- AuBi4Te7 (P-3m1, no. 164): r²SCAN+rVV10 Bader volume averaged over Bi sites 27.1 Å3, Bader volume averaged over Au sites 23.4 Å3, Bader volume averaged over Te sites 37.3 Å3
- monoclinic TaVTe$_{3}$ (C2/m): r²SCAN+rVV10 Bader volume averaged over Ta sites 16.0 Å3, Bader volume averaged over V sites 11.9 Å3, Bader volume averaged over Te sites 33.6 Å3